Calculated properties

Task: estimate the DFT (r2SCAN) result for LiRhAl2 (Fm-3m).
Answer: unit cell volume (16 atoms) 215.2 Å³ and volume per atom 13.45 Å³

Q: What does DFT (r2SCAN) give for YCuZn4 (P-6m2)?
A: The unit cell volume (6 atoms) is 96.36 Å³.